First-principles data

hexagonal AlCuPdZr (space group #187) was studied in r2SCAN meta-GGA, where its plasma frequency equals 3.53 eV, its rms Fermi velocity equals 3.46 ×10⁵ m/s, its resistivity times mean free path equals 15.5 ×10⁻¹⁶ Ω m², its lowest plasma frequency equals 2.44 eV, its highest plasma frequency equals 3.96 eV and its resistivity times mean free path along best axis equals 13.3 ×10⁻¹⁶ Ω m².
Nb6NiRu (space group Pm-3) was studied in r2SCAN meta-GGA, where its plasma frequency equals 3.25 eV, its rms Fermi velocity equals 2.80 ×10⁵ m/s, its resistivity times mean free path equals 14.6 ×10⁻¹⁶ Ω m² and its spin polarisation of current equals -10 %.
Within r2SCAN meta-GGA, AgAu4Zn7 (space group P-1) is found to have a plasma frequency of 6.25 eV, a rms Fermi velocity of 10.3 ×10⁵ m/s, a resistivity times mean free path of 13.8 ×10⁻¹⁶ Ω m², a lowest plasma frequency of 5.40 eV, a highest plasma frequency of 6.86 eV and a resistivity times mean free path along best axis of 11.9 ×10⁻¹⁶ Ω m².
rhombohedral Sn2AlPd4Sr (space group #166) was studied in r2SCAN meta-GGA, where its plasma frequency equals 5.55 eV, its rms Fermi velocity equals 7.65 ×10⁵ m/s, its resistivity times mean free path equals 12.9 ×10⁻¹⁶ Ω m², its lowest plasma frequency equals 3.69 eV, its highest plasma frequency equals 6.27 eV and its resistivity times mean free path along best axis equals 10.6 ×10⁻¹⁶ Ω m².
Within r2SCAN meta-GGA, Yb3Cu6Sn5 (space group Immm) is found to have a plasma frequency of 3.37 eV, a rms Fermi velocity of 3.76 ×10⁵ m/s, a resistivity times mean free path of 17.5 ×10⁻¹⁶ Ω m², a lowest plasma frequency of 3.17 eV, a highest plasma frequency of 3.58 eV and a resistivity times mean free path along best axis of 16.8 ×10⁻¹⁶ Ω m².
Within r2SCAN meta-GGA, hexagonal Ti3PN2 (space group #194) is found to have a plasma frequency of 4.44 eV, a rms Fermi velocity of 3.46 ×10⁵ m/s, a resistivity times mean free path of 9.53 ×10⁻¹⁶ Ω m², a lowest plasma frequency of 4.06 eV, a highest plasma frequency of 5.13 eV and a resistivity times mean free path along best axis of 7.77 ×10⁻¹⁶ Ω m².
Within r2SCAN meta-GGA, LaRu2Ga2 (space group I4/mmm) is found to have a plasma frequency of 3.64 eV, a rms Fermi velocity of 3.72 ×10⁵ m/s, a resistivity times mean free path of 14.8 ×10⁻¹⁶ Ω m², a lowest plasma frequency of 3.31 eV, a highest plasma frequency of 4.24 eV and a resistivity times mean free path along best axis of 11.8 ×10⁻¹⁶ Ω m².
Within r2SCAN meta-GGA, tetragonal Zn4RhTi5 (space group #123) is found to have a plasma frequency of 2.50 eV, a rms Fermi velocity of 2.63 ×10⁵ m/s, a resistivity times mean free path of 22.1 ×10⁻¹⁶ Ω m², a lowest plasma frequency of 1.40 eV, a highest plasma frequency of 2.89 eV and a resistivity times mean free path along best axis of 17.0 ×10⁻¹⁶ Ω m².
Within r2SCAN meta-GGA, cubic SnIrNiZr (space group #216) is found to have a plasma frequency of 3.88 eV, a rms Fermi velocity of 3.65 ×10⁵ m/s and a resistivity times mean free path of 12.3 ×10⁻¹⁶ Ω m².
cubic InPr3O (space group #221) was studied in r2SCAN meta-GGA, where its plasma frequency equals 3.88 eV, its rms Fermi velocity equals 5.67 ×10⁵ m/s and its resistivity times mean free path equals 18.6 ×10⁻¹⁶ Ω m².
Ce3Tl (space group Pm-3m) was studied in r2SCAN meta-GGA, where its plasma frequency equals 1.57 eV, its rms Fermi velocity equals 1.12 ×10⁵ m/s, its resistivity times mean free path equals 31.9 ×10⁻¹⁶ Ω m² and its spin polarisation of current equals -37 %.
Within r2SCAN meta-GGA, triclinic SnPtRh3 (space group #2) is found to have a plasma frequency of 3.35 eV, a rms Fermi velocity of 2.64 ×10⁵ m/s, a resistivity times mean free path of 12.7 ×10⁻¹⁶ Ω m², a lowest plasma frequency of 3.00 eV, a highest plasma frequency of 3.67 eV and a resistivity times mean free path along best axis of 11.2 ×10⁻¹⁶ Ω m².